{"compound": "scheelite-type CaZnF4", "method": "r2SCAN meta-GGA", "dimensionless Fröhlich coupling strength for electrons": 5.19, "e⁻ polaron binding energy [meV]": 228, "polaronic electron mass [mₑ]": 2.5, "effective LO phonon energy ħω_LO [meV]": 41}
{"compound": "monoclinic Sc8Cu2Al", "space_group": "C2/m, No. 12", "method": "r2SCAN meta-GGA", "largest sphere-integrated spin magnetic moment [μ_B]": 0.21}
{"compound": "monoclinic Ca2ScRuO6", "space_group": "P21/c, No. 14", "method": "HSE06 hybrid DFT", "ion-clamped dielectric constant": 5.18, "refraction index": 2.28, "optical birefringence": 0.034, "below-bandgap Fresnel reflectance": 0.152, "electronic part of the polarisability (αel) [Å³ per formula unit]": 16.4}
{"compound": "orthorhombic LaCuO3", "space_group": "Ama2, No. 40", "system": "T/K = 600", "method": "r2SCAN meta-GGA", "Λ_median of heat-carrying phonons [nm]": 34, "median group velocity of heat-carrying phonons [km/s]": 2.8, "median τ of heat-carrying phonons [ps]": 10}
{"compound": "D022 TaAl3", "space_group": "I4/mmm", "method": "HSE06 with spin–orbit coupling", "undoped electrical conductivity over relaxation time at 300 K [×10¹⁸ per Ω m s]": 51, "undoped electrical conductivity over relaxation time at 600 K [×10¹⁸ per Ω m s]": 58, "undoped electrical conductivity over relaxation time at 900 K [×10¹⁸ per Ω m s]": 65}
{"compound": "TiZr4", "space_group": "I4/m", "method": "r²SCAN+SOC", "volume [Å³/atom]": 22.1}
{"compound": "tetragonal CsAl5S8", "space_group": "I-4m2, No. 119", "method": "time-dependent r²SCAN", "main EELS peak energy (TDDFT) [eV]": 19.7}
{"compound": "triclinic Ge3Si13", "space_group": "P1, No. 1", "system": "substitutional gallium impurity at the germanium site, 1a site (0.5, 0.82, 0.06), most favorable growth conditions for the defect", "method": "r²SCAN with HSE06 band edges", "defect formation energy with EF halfway between the VBM and CBM [eV]": 0.34}
{"compound": "tetragonal Ta5Ga3", "space_group": "I4/mcm, No. 140", "system": "(102) surface plane", "method": "r2SCAN meta-GGA", "work function Φ [eV]": 4.41}
{"compound": "monoclinic Sr2CaUAs4", "space_group": "P2/m, No. 10", "method": "r²SCAN+rVV10", "average Bader volume of Sr [Å^3]": 19.9, "average Bader volume of Ca [Å^3]": 14.1, "average Bader volume of U [Å^3]": 20.9, "average Bader volume of As [Å^3]": 36.4}
{"compound": "hexagonal Tb3WO6(BO3)", "space_group": "P63, No. 173", "system": "tungsten vacancy defect", "method": "DD-RSH-CAM", "remark": "further charges may be stable; 4f levels left out", "charge-state transition level (+4/+3) referenced to the VBM [eV]": 0.48, "charge-state transition level (+4/+3) under the CBM [eV]": 5.71, "charge-state transition level (+3/+1) referenced to the VBM [eV]": 2.69, "charge-state transition level (+3/+1) under the CBM [eV]": 3.50}
{"compound": "cubic TiMnPtAl", "space_group": "F-43m, No. 216", "method": "r2SCAN meta-GGA", "volume [Å³/atom]": 13.6}
{"compound": "monoclinic C4H10Cl2N10Zn", "space_group": "C2/c, No. 15", "system": "at 8 GPa", "method": "r2SCAN meta-GGA", "remark": "doubtful", "effective mass of electrons [mₑ]": 6.74}
{"compound": "monoclinic rubidium hexacyanocobaltate(III)", "space_group": "P21/c, No. 14", "method": "r2SCAN meta-GGA", "bulk modulus B [GPa]": 18}
{"compound": "chalcostibite-type copper antimony diselenide", "system": "substitutional chromium impurity at the copper site", "method": "r²SCAN+rVV10 with HSE06 band edges", "no. of unpaired electrons for defect charge +1": 4, "no. of unpaired electrons for defect charge 0": 5}
{"compound": "monoclinic CdZn3W4O16", "space_group": "P2, No. 3", "system": "(100) in-plane biaxial strain of +2%", "method": "SG4", "computed lowest direct bandgap [eV]": 3.049}
{"compound": "tetragonal Ag2CdVTe4", "space_group": "I-42m, No. 121", "method": "TM", "magnetization M [μ_B/atom]": 0.13}
{"compound": "C12H10N2O", "space_group": "Pc", "method": "r²SCAN+rVV10 shifted to the HSE06 gap", "lowest photon energy with direct absorption coefficient α_dir ≥ 1 μm⁻¹ [eV]": 3.57, "computed absorption edge offset above Eg [eV]": 0.01, "lowest photon energy with direct absorption coefficient α_dir ≥ 10 μm⁻¹ [eV]": 3.74, "linear absorption coefficient (direct transitions, 589 nm) [per μm]": 0.00, "photovoltaic efficiency limit of a 0.5 μm film from direct optical transitions [%]": 1.0}
{"compound": "TiS on AlN(000-1)", "method": "r²SCAN with HSE06 band edges", "remark": "this method failed its lab check", "Schottky barrier to the conduction band [eV]": 0.55, "Schottky barrier to the valence band [eV]": 5.06}
{"compound": "rhombohedral SrCaSeS", "space_group": "R3m, No. 160", "method": "r²SCAN+rVV10", "E_hull [meV/atom]": 30, "E_coh per atom [eV per atom]": 4.89, "density ρ [g/cm^3]": 3.74}
{"compound": "Sc3Cu4Ga2", "space_group": "C2/m", "method": "r2SCAN meta-GGA", "interband part of Im ε(ω) at a photon energy of 3 eV": 9.5, "interband part of Im ε(ω) at a photon energy of 5 eV": 9.4}
{"compound": "orthorhombic InSn3", "space_group": "Immm, No. 71", "method": "r2SCAN meta-GGA", "volume-normalised absorption cross-section of a small spherical particle in water over 400–700 nm [μm²/μm³]": 4.5, "volume-normalised absorption cross-section of a small spherical particle in water over 700–1350 nm [μm²/μm³]": 1.9}
{"compound": "Ti5PdZn2", "space_group": "I4/mmm", "method": "r2SCAN meta-GGA", "bare plasma frequency ωpl [eV]": 3.08, "Fermi-surface rms average of vF [×10⁵ m/s]": 2.52, "product of electrical resistivity ρ and carrier mean free path λ [×10⁻¹⁶ Ω m²]": 14.3, "minimum plasma frequency [eV]": 0.90, "largest intraband plasma frequency [eV]": 3.72, "figure of merit ρλ along the optimal transport axis [×10⁻¹⁶ Ω m²]": 9.88}
{"compound": "tetragonal lead nickel vanadate", "space_group": "I41cd, No. 110", "method": "r²SCAN+U", "heat of formation [eV per atom]": -1.95}